DFT-r2SCAN predicts that Pd$_3$In$_7$ (space group Im$\bar{3}$m, no. 229) has a net moment per formula unit of 0.00 μB.
DFT-r2SCAN gives BaCeO$_3$ (space group R$\bar{3}$, no. 148) a magnetic moment per formula unit of 0.00 μB.
HISS gives HfZrCo$_4$ (space group P$\bar{3}$m1, no. 164) (remark: doubtful: the cell isn't fully relaxed; another spin order may be lower) a net moment of 3.98 μB per formula unit.
DFT-r2SCAN predicts that K2NiF4-type K$_2$ZnF$_4$ has a net moment per formula unit of 0.00 μB.